First-principles data

At the r²SCAN level, MgHg2Zn3Se6 (P3m1) shows a mean atomic volume of 25.5 A^3/atom.